Lu₄FeZn₃ [#123]
functional: PET-OMat-S (machine-learned potential)
average volume per atom: 20.3 Å3/atom

perovskite KNiF₃
functional: DFT-r2SCAN
average volume per atom: 12.7 Å3/atom